DFT results

With r2SCAN meta-GGA, we obtain for TiCrGe (I4/mmm) a maximum ρλ over the transport axes of 26.7 ×10⁻¹⁶ Ω m².
Calculations on Ca₂YPt (P4mm) with r2SCAN meta-GGA yield an yttrium electric field gradient (V_zz) of 3.24 ×10²¹ V/m² and a η_Q(Y) of 0.00.
With r2SCAN meta-GGA, we obtain for Sr₂As₂O₂Se₃ (C2/m) an average volume per atom of 22.3 Å³ per atom.
With r2SCAN meta-GGA, we obtain for Ta₄CrMn (P4/mmm) a logarithmic volume derivative of the magnetic moment of 11.1 and a K of 222 GPa.
Calculations on Be₂SnSiP₄ (I4̄) with HSE06 hybrid DFT yield an average volume per atom of 18.1 Å³ per atom.
With HSE06 hybrid DFT, we obtain for CsSrGaF₆ (P312) a computed bandgap of 7.96 eV.
With r²SCAN+rVV10, we obtain for the (101) surface of Ge5AsTe4 (I4/mmm) (ending in half a plane of Ge over Te, Ge, Te, Ge and As) an outward displacement of the outermost Ge atoms relative to the slab centre of -0.61 angstrom.
Calculations on HfGeS (P4/nmm) with r2SCAN meta-GGA yield an Im ε_inter at ħω = 3 eV of 12 and an Im ε_inter at ħω = 5 eV of 13.
With r²SCAN+rVV10, we obtain for Pr₄As₃ (I4̄3d) (remark: 4f moments left out) a magnetic moment per atom of 0.00 Bohr magnetons per atom.
Calculations on half-Heusler HfRhSb with r2SCAN meta-GGA (remark: signs depend on the cell's orientation) yield an electronic part of the linear electro-optic coefficient r41 of 1.55 pm/V.
Calculations on V₃OF₅ (C2/m) with r²SCAN+U yield a formation energy per atom of -2.92 eV/atom.
With DFT (PBEsol), we obtain for LiCa6Ni5N6 (P2/m) a volumetric mass density of 3.97 g/cm3, an energy above the convex hull of competing phases of 8 meV atom⁻¹ and a density of states at the Fermi energy of 0.28 per eV per atom.
Calculations on the N_S defect in wurtzite-stannite CZSiS (2a site at (0, 0.68, 0.34)) with DD-RSH-CAM (remark: further charges may be stable) yield a transition level ε(0/1-) measured from the VBM of 1.36 eV and a transition level ε(0/1-) measured down from the CBM of 1.94 eV.
With DFT (PBEsol), we obtain for a (010)-oriented slab of MnIr₅ (thickness ~11 Å, Rh replacing the outermost Ir atoms) a D(E) averaged from about 0.2 eV below to about 0.2 eV above E_F of 1.084 states/eV per atom, a spin polarization around the Fermi energy of 18.86 % and a largest local spin magnetic moment μ_spin of 2.323 μB.
With r2SCAN meta-GGA, we obtain for Al substituting for Si (site 1 of 2) in Ge3Si2 (I-4m2) (1 in 20) a computed largest spacing between adjacent energy levels near the Fermi level of 0.612 eV and a computed HOMO-LUMO gap of 0.000 eV. When Si0.4Ge0.6 (alloy, amorphous) is measured, the optical gap is 1.41 eV (film, hydrogenated alloy).
With r2SCAN meta-GGA, we obtain for BaSrCuO₃ (C2/m) a mean-field ordering temperature of 448 K, a Weiss temperature θ_W of -325 K, a total magnon bandwidth W_mag of 495 meV and a largest spin-wave velocity of 290 km/s.
With r2SCAN meta-GGA, we obtain for Mg₄FeRh₅ (P4/mmm) a formation energy per atom of -0.44 eV/atom.
Calculations on Zn₂SnSiP₄ (I4̄) with BLYP yield a formation energy per atom of -0.28 eV/atom.
With r²SCAN with HSE06 band edges, we obtain for the F_O defect in Cs₂I₄O₁₁ (P2₁/c) (4e site (0.4, 0.03, 0.61), in equilibrium with the decomposition products of the host) (remark: further charges may be stable) an E_form (E_F at midgap) of 0.69 eV.
Calculations on HfTi₂O(100) (Cmmm) (11.4 Å thick film) with optB86b-vdW+U (remark: doubtful: it includes the strain energy of another functional's geometry) yield a surface energy σ of 2.13 J m-2.
Calculations on K₂BeSi₄ (F4̄3m) with HSE06 hybrid DFT yield a computed bandgap of 2.11 eV.
With r2SCAN meta-GGA, we obtain for the (100) surface of BaNd2PtO5 (P4/mbm) (ending in Nd over 2 O) (remark: 4f levels left out) a computed surface band gap of 2.10 eV.
With r²SCAN+rVV10, we obtain for Cs₃Pb₂NpTe₆ (C2/m) a distance between the nearest neptunium and tellurium atoms of 3.02 angstrom, a distance between the nearest lead and tellurium atoms of 3.24 angstrom and a distance between the nearest cesium and tellurium atoms of 3.75 angstrom.
Calculations on a two-dimensional crystal of InGeTe₃ (P3̄1m) (number of layers: 2) with r²SCAN+D3(BJ) yield a surface electron affinity of 4.39 eV.